Calculated properties

At the r2SCAN+U level, uvarovite (Cr$_{2}$Ca$_{3}$Si$_{3}$O$_{12}$) shows a volume of the conventional unit cell of 1731 Å³, a number of atoms in the cell of 160 and a volume per atom of 10.82 Å³.
According to PBE, PbCs$_{2}$GeI$_{6}$ (P4/mmm) has a unit cell volume of 483.1 Å³ and a number of formula units Z of 1.
At the r2SCAN level, AlTi$_{3}$O (Cmcm) shows a volume of the conventional unit cell (20 atoms) of 273.8 Å³.
According to PET-OMat-S (machine-learned potential), VLi$_{2}$S$_{2}$ (P$\bar{4}$m2) has a unit cell volume of 91.87 Å³, a number of formula units Z of 1 and a volume per atom of 18.37 Å³.